Computed values

TaNbVO6 (P-31c) was studied in r2SCAN+U, where its calculated minimum direct energy gap equals 0.89 eV and its calculated E<sub>g</sub>^SOC equals 0.81 eV.